First-principles data

Crystal	Symmetry	Functional	Total spin moment per formula unit [μB]
OsMg2TlO6	P-1	hybrid DFT (HSE06)	0.00